Calculated properties

According to r2SCAN+U, Sr2CoReO6 (P21/c) has an average net Bader charge per Sr atom of 1.64 e, an average net Bader charge per Co atom of 1.44 e, an average net Bader charge per Re atom of 2.81 e and an average net Bader charge per O atom of -1.25 e.
According to r2SCAN meta-GGA, melt-quenched amorphous W₇C₃ (remark: a learned potential made the glass; this method failed its lab check) has a total thermal conductivity κ at 300 K of 5.16 W/(m K), a κel(300 K) of 4.62 W/(m K) and a phonon thermal conductivity at 300 K of 0.54 W/(m K).
At the r2SCAN meta-GGA level, the (011̄2) surface plane of rhombohedral Ti₈C₅ (R3̄m, #166) (top layer Ti₄C₂, then Ti₄C₃) shows a WF of 3.62 eV.
According to r2SCAN+rVV10 with HSE06 band edges, indium substituting for tin (InSn) in monoclinic TiSnO₃ (P2₁/m, #11) (in the growth that favours it most) has a defect formation energy with EF halfway between the VBM and CBM of 0.68 eV.
At the r2SCAN+U level, rhombohedral Sc₃VO₆ (R3̄, #148) (remark: the magnetic order is undecided) shows a magnetic moment per atom of 0.20 μ_B/atom.
At the r2SCAN+U level, monoclinic Na₅Fe₂(CO₃)₂(PO₄)₂ (Pm, #6) shows an energy above the ground-state hull of 7 meV/atom and a theoretical density of 2.96 g/cm3.
According to MACE-MPA-0+D3(BJ) (machine-learned potential), rhombohedral SbAlSe₃ (R3m, #160) has a compression modulus of 31 GPa.
According to HSE06+D3, a sheet of orthorhombic CaSn₂O₃ (Pnma, #62) (2 layers) has a surface electron affinity χ of 2.79 eV.
At the r2SCAN meta-GGA level, tetragonal BaMgRhAl₂ (P4/mmm, #123) shows an abs. cross section per particle volume (small sphere in water, 400–700 nm) of 11 μm²/μm³ and an abs. cross section per particle volume (small sphere in water, 700–1350 nm) of 4.8 μm²/μm³.
At the r2SCAN meta-GGA level, Rb3AlO3 (C2/m) shows a Frohlich constant for electrons of 3.22, a polaron binding energy E_pol (electron) of 119 meV, an effective mass of the electron polaron of 0.79 m_0 and an average longitudinal optical (LO) phonon energy of 35 meV.
According to r2SCAN+rVV10, orthorhombic CsCuPuTe₃ (Cmcm, #63) has a Cs 5p electron count per atom (filled states) of 6.0, a band center ε_5p − E_VBM of occupied Cs states of -8.54 eV, a Cu 3d electron count per atom (filled states) of 9.8, a band center ε_3d − E_VBM of occupied Cu states of -2.13 eV, a Pu 6d electron count per atom (filled states) of 2.5 and a Pu 5f electron count per atom (filled states) of 5.2.
According to r2SCAN+rVV10, monoclinic Ba₂Cu₂Te₂S (C2/m, #12) has a compression modulus of 46 GPa.
According to r2SCAN+rVV10 shifted to the HSE06 gap, monoclinic C₁₁H₁₁ClN₂O (P2₁, #4) has a RI at 589 nm (along b) of 1.59, a principal refractive index at 589 nm (39° from a) of 1.87 and an index of refraction at 589 nm for light polarized 33° from the c-axis of 2.20.
At the r2SCAN meta-GGA level, tetragonal YVSn (P4/nmm, #129) shows a D(EF) with spin-orbit interaction of 0.93 per eV per atom.
According to r2SCAN meta-GGA, tetragonal Ti₄Nb₃In (P4/mmm, #123) (remark: The state that began with all its spins parallel has lost its moments, and lies 22 meV per spin above this order in r2SCAN, which is far less than parallel spins do in the model. So its spins don't follow the model, and none of these values can be relied on) has a Néel temperature of 479 K, a magnetic transition temperature (MFA) of 586 K, a paramagnetic Curie–Weiss temperature of -303 K, a bandwidth of the spin-wave dispersion of 299 meV and a spin-wave velocity along the fastest direction of 88 km/s.
At the r2SCAN+rVV10 level, tetragonal Ag₂AuSnTe₄ (I4̄2m, #121) shows an Ag 4d PDOS at EF (states/eV/Ag atom) of 0.20, an Au 5d PDOS at EF (states/eV/Au atom) of 0.33, a Sn 5s PDOS at EF (states/eV/Sn atom) of 0.015, a Sn 5p PDOS at EF (states/eV/Sn atom) of 0.059, a Te 5s PDOS at EF (states/eV/Te atom) of 0.006 and a Te 5p PDOS at EF (states/eV/Te atom) of 0.68.
At the r2SCAN+rVV10 level, trigonal Na₃ScGe₂Se₆ (P312, #149) shows a theoretical density of 4.08 g/cm3, an E_compound − E_competing phases of 5 meV/atom and a cohesive energy of 3.77 eV/atom.
At the DFT-LDA level, cubic Cs₂AgPBr₆ (Fm3̄m, #225) shows a directionally averaged hole effective mass (harmonic mean) of 0.372 m_0.
According to HSE06 hybrid DFT, a random alloy of Cu₂Hg₀.₇₅Mn₀.₂₅SiS₄ (Pmn2₁, #31) has a calculated energy band gap of 1.84 eV.
According to HSE06 hybrid DFT, the (100) surface of Rh2Sb (Pnma) (8.5 Å film) (remark: doubtful: it includes the strain energy of another functional's geometry) has a surface energy γ of 1.38 J/m2.
At the r2SCAN shifted to the HSE06 gap + spin-orbit coupling level, trigonal ordered Mg₀.₅Cd₀.₅Te (P3m1, #156) shows a calculated E_onset − Eg of 0.17 eV, a direct optical absorption onset E_onset at 10 μm⁻¹ of 2.57 eV, a coefficient of direct absorption for 589 nm light of 2.7 per μm and an ideal solar cell efficiency η (thickness L = 0.5 μm, direct absorption) of 24.5 %.
At the r2SCAN+rVV10 level, triclinic C₁₂H₁₀O₄ (P1̄, #2) shows a shortest H–O bond length of 1.02 Å, a shortest C–H bond length of 1.08 Å, a shortest C–O bond length of 1.21 Å and a shortest C–C bond length of 1.36 Å.
According to r2SCAN+U, triclinic AgNi₂TeO₆ (P1, #1) has a shear modulus of 54.5 GPa, a modulus of elasticity of 146 GPa, a Poisson's ratio of 0.34, a theoretical density of 6.59 g/cm3, a bulk modulus of 151 GPa and a universal anisotropic index of 0.42.
At the r2SCAN + spin-orbit coupling level, orthorhombic TiGeTe₄ (Cmc2₁, #36) (remark: The undoped crystal's own electrons and holes change the coefficient by 10 μV/K or more up to 10¹⁸ per cm³ at 300 K, up to 10¹⁹ at 600 K and up to 10²⁰ at 900 K, and the second set's often at heavier doping and lower temperature too. Those values hang on the gap, and on giving electrons and holes the same relaxation time. r2SCAN usually makes a gap too narrow) shows an undoped electrical conductivity over relaxation time along the a axis at 300 K of 0.020 ×10¹⁸ per Ω m s, an undoped electrical conductivity over relaxation time along the a axis at 600 K of 0.67 ×10¹⁸ per Ω m s, an undoped electrical conductivity over relaxation time along the a axis at 900 K of 2.9 ×10¹⁸ per Ω m s, a conductivity-to-relaxation-time ratio (undoped, b direction, 300 K) of 0.0075 ×10¹⁸ per Ω m s, a conductivity-to-relaxation-time ratio (undoped, b direction, 600 K) of 0.23 ×10¹⁸ per Ω m s and a conductivity-to-relaxation-time ratio (undoped, b direction, 900 K) of 0.88 ×10¹⁸ per Ω m s.